Hf2RuIr in P4/mmm was studied in r2SCAN, where its colour CIELAB (L*) equals 72, its colour CIELAB (a*) equals 7, its colour CIELAB (b*) equals 2 and its colour CIELAB (C*) equals 7.

Sc4PSe3 in I4/mmm was studied in r2SCAN, where its colour CIELAB (L*) equals 46, its colour CIELAB (a*) equals 18, its colour CIELAB (b*) equals -12 and its colour CIELAB (C*) equals 22.

Within r2SCAN, MgAg2 in Cmcm is found to have a colour CIELAB (L*) of 95, a colour CIELAB (a*) of -2, a colour CIELAB (b*) of 8 and a colour CIELAB (C*) of 8.

Mg2RhGa8 in P4/mmm was studied in r2SCAN, where its colour CIELAB (L*) equals 91, its colour CIELAB (a*) equals -1, its colour CIELAB (b*) equals 1 and its colour CIELAB (C*) equals 1.

Within r2SCAN, MgRh2Ga5 in Immm is found to have a colour CIELAB (L*) of 79, a colour CIELAB (a*) of 1, a colour CIELAB (b*) of 4 and a colour CIELAB (C*) of 4.

NiSiAsP2 in Cm was studied in r2SCAN, where its colour CIELAB (L*) equals 73, its colour CIELAB (a*) equals -3, its colour CIELAB (b*) equals 0.00 and its colour CIELAB (C*) equals 3.

Within r2SCAN, SrHgCd in P-6m2 is found to have a colour CIELAB (L*) of 82, a colour CIELAB (a*) of -1, a colour CIELAB (b*) of 5 and a colour CIELAB (C*) of 5.

AlTa4S8 in F-43m was studied in r2SCAN, where its colour CIELAB (L*) equals 61, its colour CIELAB (a*) equals -3, its colour CIELAB (b*) equals -6 and its colour CIELAB (C*) equals 6.

Y4RuAl12 in Im-3m was studied in r2SCAN, where its colour CIELAB (L*) equals 79, its colour CIELAB (a*) equals -2, its colour CIELAB (b*) equals 0.00 and its colour CIELAB (C*) equals 2.

Ba2GaSn2 in C2/m was studied in r2SCAN, where its colour CIELAB (L*) equals 76, its colour CIELAB (a*) equals 0.00, its colour CIELAB (b*) equals -1 and its colour CIELAB (C*) equals 1.

Within r²SCAN+U, Sr3Mn2WO9 in P-3m1 is found to have a colour CIELAB (L*) of 48, a colour CIELAB (a*) of 5, a colour CIELAB (b*) of 16 and a colour CIELAB (C*) of 16.

Within r2SCAN, ZrTiCSb in P-3m1 is found to have a colour CIELAB (L*) of 77, a colour CIELAB (a*) of 1, a colour CIELAB (b*) of 9 and a colour CIELAB (C*) of 9.